DFT results

crystal, space group, functional, result
TlLuS2, R-3m, r2SCAN+rVV10, formation energy -1.69 eV atom⁻¹
In8LuP9S36, #82, r2SCAN+rVV10, static k value 8.8